First-principles data

With r2SCAN+rVV10, we obtain for As2O6Sr (P63/mcm) a density of 4.99 g/cm³, an energy above competing phases of -99 meV/atom and a cohesive energy of 4.79 eV/atom.
With DFT-r2SCAN, we obtain for Cu2SrY (P4/mmm) a resistivity times mean free path along worst axis of 14.4 ×10⁻¹⁶ Ω m².